DFT results

Ge1 O4 Sn3 [P4mm, No. 99] / DFT-r2SCAN / density: 6.04 g/cm³ / energy above competing phases: 118 meV/atom / cohesive energy: 4.41 eV/atom
C1 Pt1 V2 [P6₃/mmc, No. 194] / DFT-r2SCAN / density: 10.96 g/cm³ / cohesive energy: 6.30 eV/atom / states at Fermi level: 0.564 per eV per atom